{"compound": "rhombohedral CdAlPSe", "space_group": "#160", "method": "BEEF-vdW", "cell volume V (hexagonal axes, Z = 3) [Å³]": 297.4}
{"compound": "trigonal Mg2VI6", "space_group": "#162", "method": "HSE06+D3", "cell volume V [Å³]": 311.1, "number of formula units Z": 1}